Calculated properties

Formula	Symmetry	Case	Method	Result
HgZnGe2As4	I-4	element: Hg	r2SCAN+rVV10, harmonic	ratio of the lowest phonon gap's upper edge to its lower (1 if there is no gap) by r2SCAN 1.05; zero-point energy by r2SCAN 30.3 meV per atom; vibrational entropy at 298 K by r2SCAN 290.4 J/(mol K); mean frequency of Hg's vibrations by r2SCAN 69 cm⁻¹; mean force constant of Hg by r2SCAN 90 N/m; root-mean-square displacement of Hg along one axis at 0 K by r2SCAN 0.0419 Å
NbPd2Te3	P21/m	-	r2SCAN+rVV10	energy above hull 13 meV/atom; cohesive energy 4.33 eV/atom; states at Fermi level 0.47 per eV per atom; unenhanced Sommerfeld coefficient 6.66 mJ/(mol K²); density 7.75 g/cm³; formation energy with spin-orbit coupling -0.464 eV/atom
La3RhSe2	I4/mmm	-	r2SCAN+rVV10	energy above hull 50 meV/atom; cohesive energy 5.71 eV/atom; states at Fermi level 0.67 per eV per atom; unenhanced Sommerfeld coefficient 9.54 mJ/(mol K²); density 6.75 g/cm³
LaTiGe	P4/nmm	-	PBEsol+DMFT	electronic heat capacity coefficient γ 12.870 mJ/(mol K²)